Task: estimate the HSE06 hybrid DFT result for Na2CdGe2S6 (Cc).
Answer: unit cell volume 1093 Å³ and number of formula units Z 4

Q: What does revPBE give for monoclinic Pb2NbO8Se2Cl (No. 4) (remark: it relaxed far from the starting structure)?
A: The unit cell volume (Z = 2) is 533.7 Å³ and the volume per atom is 19.06 Å³.

Task: estimate the r2SCAN meta-GGA result for Fe3Pt4Si (I4/mmm).
Answer: unit cell volume 221.5 Å³ and number of formula units Z 2

Q: What does PET-OMat-S (machine-learned potential) give for CrRh3 (Pm-3m)?
A: The unit cell volume is 54.39 Å³, the number of atoms in the cell is 4 and the volume per atom is 13.60 Å³.

Q: What does DFT-LDA give for tetragonal Cu2BeGeSe4 (No. 82)?
A: The unit cell volume is 309.3 Å³ and the number of formula units Z is 2.

Task: estimate the r2SCAN+U+rVV10 result for monoclinic NiSr2Br6 (No. 14).
Answer: unit cell volume (18 atoms) 511.0 Å³

Task: estimate the SevenNet-l3i5 (machine-learned potential) result for cubic GaIrGe (No. 216).
Answer: unit cell volume 209.9 Å³, number of formula units Z 4 and volume per atom 17.49 Å³

Task: estimate the r2SCAN meta-GGA result for orthorhombic aluminum tetraoxycarbide (No. 36).
Answer: unit cell volume (36 atoms) 444.8 Å³

Task: estimate the HSE06 hybrid DFT result for tetragonal PdPtRhV (No. 99).
Answer: unit cell volume (Z = 1) 56.27 Å³ and volume per atom 14.07 Å³

Task: estimate the DFT (PBE) result for trigonal Ga6P5As (No. 156).
Answer: unit cell volume (12 atoms) 255.6 Å³

Task: estimate the revPBE result for rock-salt europium selenide (No. 225).
Answer: unit cell volume 236.7 Å³, number of atoms in the cell 8 and volume per atom 29.59 Å³

Task: estimate the DFT (PBEsol) result for CrRu2Sn (R-3m).
Answer: unit cell volume (hexagonal axes, 12 atoms) 174.5 Å³ and volume per atom 14.54 Å³

Q: What does DFT (PBEsol) give for monoclinic SnGeTe2 (No. 8)?
A: The unit cell volume is 226.7 Å³ and the number of formula units Z is 2.

Q: What does DFT (PBEsol) give for Pt6MgAl (Fm-3m)?
A: The unit cell volume is 470.9 Å³ and the number of formula units Z is 4.

Task: estimate the DFT (PBE) result for HfPb2Si3N8 (Pm).
Answer: unit cell volume (14 atoms) 193.7 Å³

Q: What does DFT-LDA give for B1 barium sulfide?
A: The unit cell volume is 250.8 Å³, the number of atoms in the cell is 8 and the volume per atom is 31.35 Å³.